Calculations on Al4As2O9 (Pbam, no. 55) with r²SCAN yield a rms displacement along one axis at 298 K (Al) of 0.062 Å, a rms displacement along one axis at 298 K (As) of 0.063 Å and a rms displacement along one axis at 298 K (O) of 0.075 Å.

With r²SCAN, we obtain for Li4Al3Ge3O12Cl (P-43n, no. 218) a rms displacement along one axis at 298 K (Li) of 0.123 Å, a rms displacement along one axis at 298 K (Al) of 0.081 Å, a rms displacement along one axis at 298 K (Ge) of 0.078 Å, a rms displacement along one axis at 298 K (O) of 0.095 Å and a rms displacement along one axis at 298 K (Cl) of 0.141 Å.

With r²SCAN, we obtain for Sc4ZrN4 (I4/m, no. 87) a rms displacement along one axis at 298 K (Sc) of 0.057 Å, a rms displacement along one axis at 298 K (Zr) of 0.058 Å and a rms displacement along one axis at 298 K (N) of 0.064 Å.

Calculations on Ni2HfGa (Fm-3m) with r²SCAN yield a rms displacement along one axis at 298 K (Ni) of 0.112 Å, a rms displacement along one axis at 298 K (Hf) of 0.085 Å and a rms displacement along one axis at 298 K (Ga) of 0.084 Å.

Calculations on C2H12ClNNa2O8P2 (P21/m, no. 11) with r²SCAN+rVV10 yield a rms displacement along one axis at 298 K (Cl) of 0.141 Å.

Calculations on Ag3Mg2SbO6 (P3112, no. 151) with r²SCAN yield a rms displacement along one axis at 298 K (Ag) of 0.099 Å, a rms displacement along one axis at 298 K (Mg) of 0.077 Å, a rms displacement along one axis at 298 K (Sb) of 0.061 Å and a rms displacement along one axis at 298 K (O) of 0.077 Å.

Calculations on Ag7In (Fm-3m) with r²SCAN yield a rms displacement along one axis at 298 K (Ag) of 0.103 Å and a rms displacement along one axis at 298 K (In) of 0.097 Å.

Calculations on NaY(CO3)F2 (Pnma) with r²SCAN yield a rms displacement along one axis at 298 K (Na) of 0.130 Å, a rms displacement along one axis at 298 K (Y) of 0.075 Å, a rms displacement along one axis at 298 K (C) of 0.096 Å, a rms displacement along one axis at 298 K (O) of 0.133 Å and a rms displacement along one axis at 298 K (F) of 0.108 Å.

Calculations on Ba3NbF10 (Cmcm, no. 63) with r²SCAN yield a rms displacement along one axis at 298 K (Ba) of 0.096 Å, a rms displacement along one axis at 298 K (Nb) of 0.077 Å and a rms displacement along one axis at 298 K (F) of 0.117 Å.

Calculations on InGaAlSb3 (Imm2) with r²SCAN+rVV10 yield a rms displacement along one axis at 298 K (In) of 0.119 Å, a rms displacement along one axis at 298 K (Ga) of 0.112 Å, a rms displacement along one axis at 298 K (Al) of 0.110 Å and a rms displacement along one axis at 298 K (Sb) of 0.105 Å.

With r²SCAN+rVV10, we obtain for MgSnTe2 (P3m1, no. 156) a rms displacement along one axis at 298 K (Mg) of 0.138 Å, a rms displacement along one axis at 298 K (Sn) of 0.142 Å and a rms displacement along one axis at 298 K (Te) of 0.130 Å.

Calculations on InCr(BO3)2 (R-3, no. 148) with r²SCAN+U yield a rms displacement along one axis at 298 K (In) of 0.060 Å, a rms displacement along one axis at 298 K (Cr) of 0.054 Å, a rms displacement along one axis at 298 K (B) of 0.064 Å and a rms displacement along one axis at 298 K (O) of 0.071 Å.